First-principles data

Formula & Space group & System & Functional & Remark & Defect formation energy with E_F halfway between the VBM and CBM [eV] \\
\hline
Cu2ZnGeTe3S & Cm & vacancy on the zinc sublattice, under the most favorable growth conditions for the defect & r2SCAN+rVV10 with HSE06 band edges & - & 0.45 \\
BaPd(SO4)2 & C2/m & vacancy on the palladium sublattice, under the most favorable growth conditions for the defect & r2SCAN with HSE06 band edges & further charges may be stable & 1.31 \\
CuInHfS4 & Imma & In on Cu's site, in the growth that favours it most & r2SCAN with HSE06 band edges & further charges may be stable & -0.43 \\
Ta4Co5As5 & I-4 & sulfur at the arsenic position, 2c site at fractional coordinates (0, 0.5, 0.25), growth optimized for forming this defect & r2SCAN with HSE06 band edges & - & 0.96 \\
Rb2Cu2TiS4 & P42/mcm & barium at the rubidium position, under the most favorable growth conditions for the defect & r2SCAN with HSE06 band edges & further charges may be stable & 0.60 \\
Cu2CdGeTeS3 & Cm & fluorine at the sulfur position, Wyckoff position 2a at (0.88, 0, 0.73), chemical potentials most favourable to the defect & r2SCAN with HSE06 band edges & - & 1.12 \\
spinel ZnIn2O4 & - & hydrogen in an interstitial position, under the most favorable growth conditions for the defect & r2SCAN with HSE06 band edges & - & -0.15 \\
Sr2ScGaS5 & Cmc21 & lithium at the strontium position, Wyckoff position 4a at (0, 0.12, 0), chemical potentials most favourable to the defect & r2SCAN with HSE06 band edges & further charges may be stable & 0.62 \\
ordered CuAlSe1.5S0.5 & C2 & aluminum-on-copper antisite, under the most favorable growth conditions for the defect & r2SCAN with HSE06 band edges & - & 1.80 \\
alpha-GeTe & R3m & interstitial tellurium, under the most favorable growth conditions for the defect & r2SCAN+rVV10 with HSE06 band edges & - & 2.92 \\
Cu2CdSiTe2S2 & Fmm2 & fluorine at the tellurium position, under the most favorable growth conditions for the defect & r2SCAN with HSE06 band edges & - & 1.26 \\
BaTe2F10 & C2/c & hydrogen in an interstitial position, under the most favorable growth conditions for the defect & r2SCAN+rVV10 with HSE06 band edges & - & 1.38 \\
Ag2CdSiSe2S2 & C2 & nickel at the cadmium position, under the most favorable growth conditions for the defect & r2SCAN with HSE06 band edges & - & 0.57 \\
Sr2ZnPdO5 & Cmc21 & vacancy on the strontium sublattice, Wyckoff 4a, (x, y, z) = (0, 0.1, 0), μ_i fixed by the compound's decomposition products & r2SCAN with HSE06 band edges & further charges may be stable & 2.36 \\
Rb2PtCl6 & Fm-3m & hydrogen in an interstitial position, under the most favorable growth conditions for the defect & r2SCAN+rVV10 with HSE06 band edges & - & 0.98 \\
cubic CsK2Sb & - & vacancy on the potassium sublattice, under the most favorable growth conditions for the defect & r2SCAN+rVV10 with HSE06 band edges & further charges may be stable & -0.17 \\
SrZn2(AsO4)2 & P21/c & vacancy on the strontium sublattice, under the most favorable growth conditions for the defect & r2SCAN with HSE06 band edges & further charges may be stable & 2.82 \\
AgBiP2S6 & P-1 & fluorine at the sulfur position, Wyckoff position 2i (0.18, 0.82, 0.08), at the chemical potential limit that most favours the defect & r2SCAN+rVV10 with HSE06 band edges & - & 0.56 \\
skutterudite Co2Ge3Te3 & R-3 & antimony at the tellurium position, 18f position, fractional coordinates 0.05, 0.6, 0.6, synthesis conditions most favouring the defect & r2SCAN with HSE06 band edges & further charges may be stable & 0.09 \\
CaAg2O4 & I41/a & lithium at the calcium position, Δμ from equilibrium with the host's decomposition products & r2SCAN with HSE06 band edges & further charges may be stable & 2.75 \\
Al2CS & P-4m2 & interstitial H, in the growth that favours it most & r2SCAN with HSE06 band edges & - & 0.05 \\
Mg3SeS2 & Immm & sulfur-on-selenium antisite, under the most favorable growth conditions for the defect & r2SCAN with HSE06 band edges & - & -0.02 \\
ordered Mg0.5Zn0.5Se & Pna21 & hydrogen in an interstitial position, under the most favorable growth conditions for the defect & r2SCAN+rVV10 with HSE06 band edges & - & 2.06 \\
Mg2Ga2SeS4 & P-3m1 & Ga vacancy, in the growth that favours it most & r2SCAN+rVV10 with HSE06 band edges & further charges may be stable & 1.35 \\